Computed values

With PET-MAD-S 1.6 (machine-learned potential), we obtain for Ir3PtCu2Al10 in Amm2 a volume of the conventional unit cell of 447.8 Å³, a number of atoms in the cell of 32 and a volume per atom of 14.00 Å³.
With SevenNet-0 (machine-learned potential), we obtain for NbMo2CrN2 in P4mm a cell volume (6 atoms) of 72.73 Å³.
With PET-MAD-S 1.6+D3(BJ) (machine-learned potential), we obtain for HgZnTe2 in Pm, #6 a volume of the unit cell of 499.5 Å³ and a number of formula units Z of 4.
Calculations on stannic oxide in C2/m, #12 with DFT-r2SCAN yield a unit cell volume of 230.0 Å³ and a number of atoms in the cell of 18.